First-principles data

Cs3LaBi2Se6 in #12 by r2SCAN+rVV10 => unit cell volume 822.2 Å³, number of atoms in the cell 24, volume per atom 34.26 Å³
PbTaSe2 in #187 by r2SCAN meta-GGA => unit cell volume (4 atoms) 93.72 Å³
Ti2Rh2AsP in #115 by HSE06 hybrid DFT => unit cell volume 95.51 Å³, number of atoms in the cell 6
indium in #229 by PW91 => unit cell volume 54.93 Å³, number of atoms in the cell 2
BaCo3O4 in #25 by r2SCAN+U => unit cell volume 98.72 Å³, number of atoms in the cell 8, volume per atom 12.34 Å³
CoAg3 in Pm-3m by optB88-vdW => unit cell volume (4 atoms) 65.27 Å³
B2 cobalt aluminide by DFT (PBE) => unit cell volume 23.35 Å³, number of formula units Z 1
Ta2TeO8 in #14 by r2SCAN meta-GGA => unit cell volume 260.3 Å³, number of atoms in the cell 22
NiAgIn in #156 by r2SCAN meta-GGA => unit cell volume (Z = 2) 96.10 Å³, volume per atom 16.02 Å³
BaHgO2 in #166 by DFT-LDA => unit cell volume (hexagonal axes, 12 atoms) 263.0 Å³
RbK2NaMg6Sn2O12 in #12 by r2SCAN+rVV10 => unit cell volume 558.7 Å³, number of formula units Z 2
InAlSb2 in Cm by PET-OMat-S+D3(BJ) (machine-learned potential) => unit cell volume 255.8 Å³, number of formula units Z 2
In2AlN2As in #156 by PET-MAD-S 1.6 (machine-learned potential) => unit cell volume (Z = 1) 105.2 Å³
C14H10ClP in #4 by r2SCAN+rVV10 => unit cell volume (Z = 2) 541.8 Å³
MnF3 in C2/m by r2SCAN+U => unit cell volume 304.1 Å³, number of formula units Z 6
Rb2Ra2S2O in #8 by HSE06 hybrid DFT => unit cell volume 544.1 Å³, number of atoms in the cell 14